[r2SCAN+rVV10] K2SbAsF10 (space group P-1, no. 2): bulk modulus = 21 GPa
[r2SCAN meta-GGA] UPt2Ga (space group P63/mmc, no. 194): bulk modulus = 154 GPa
[r2SCAN meta-GGA] Hf3AuIn2 (space group P4/mmm, no. 123): bulk modulus = 119 GPa
[HSE06 hybrid DFT] BaCo3Pb2 (space group P6/mmm, no. 191) (remark: doubtful: the cell isn't fully relaxed): bulk modulus = 56 GPa
[PET-MAD-S 1.6 (machine-learned potential)] Cu4Al3 (space group R3): bulk modulus = 115 GPa
[r2SCAN meta-GGA] LaZnAlGe2 (space group P3m1, no. 156): bulk modulus = 73 GPa
[r2SCAN meta-GGA] La2MoC2 (space group P42/mnm, no. 136): bulk modulus = 114 GPa
[r2SCAN meta-GGA] NbPtAu (space group Cmcm): bulk modulus = 222 GPa
[r2SCAN meta-GGA] TlCu3Te3 (space group R-3, no. 148): bulk modulus = 30 GPa
[r2SCAN meta-GGA] Ca2Cu4AlGe3 (space group P-4m2, no. 115): bulk modulus = 87 GPa
[r2SCAN+rVV10] ScSbTe3 (space group Pnma): bulk modulus = 28 GPa
[r2SCAN meta-GGA] MgAu2Sn (space group Cmcm, no. 63): bulk modulus = 87 GPa
[r2SCAN meta-GGA] CaIrIn6 (space group P4/mmm): bulk modulus = 62 GPa
[r2SCAN meta-GGA] Nb2Ru2In (space group Cmcm): bulk modulus = 209 GPa
[DFT (PBEsol)] HfRu4Zn2Ge (space group P4/mmm, no. 123): bulk modulus = 220 GPa
[r2SCAN+rVV10] Ti2CuSb3 (space group P-4m2, no. 115): bulk modulus = 105 GPa
[r2SCAN+U] KUO3 (space group Pm-3m, no. 221): bulk modulus = 146 GPa
[r2SCAN+U] BaMg4Mn6O15 (space group Im-3m, no. 229): bulk modulus = 138 GPa
[r2SCAN meta-GGA] Ti5Si (space group R32): bulk modulus = 129 GPa
[r2SCAN+rVV10] Ca6Zn2In (space group Immm, no. 71): bulk modulus = 28 GPa
[PET-OMat-S (machine-learned potential)] Sc4BiSb3Se4 (space group I4mm, no. 107): bulk modulus = 53 GPa
[r2SCAN meta-GGA] Cu(BF4)F (space group C2/c, no. 15): bulk modulus = 24 GPa
[r2SCAN meta-GGA] Sc4PTe2S (space group P2/m, no. 10): bulk modulus = 83 GPa
[r2SCAN+U] InVF3 (space group Pm-3m, no. 221): bulk modulus = 79 GPa
[r2SCAN+U] ZnFe2V3O11 (space group P-1, no. 2): bulk modulus = 101 GPa
[r2SCAN meta-GGA] La2Pt4InSi3 (space group P-4m2, no. 115): bulk modulus = 142 GPa
[DFT (PBEsol)] ScInAl2N4 (space group C2/m, no. 12): bulk modulus = 223 GPa
[r2SCAN+rVV10] Sr5Sn2P6 (space group Pbam, no. 55): bulk modulus = 50 GPa
[MACE-MPA-0+D3(BJ) (machine-learned potential)] CaY2O4 (space group Fd-3m, no. 227), in the CaLa2O4 lattice: bulk modulus = 53 GPa
[r2SCAN+rVV10] Mg2Ga2Te2S3 (space group P-3m1, no. 164): bulk modulus = 37 GPa
[r2SCAN meta-GGA] La4Co2Sn5 (space group C2/m): bulk modulus = 61 GPa
[r2SCAN meta-GGA] CoIrGa2 (space group Fm-3m, no. 225): bulk modulus = 200 GPa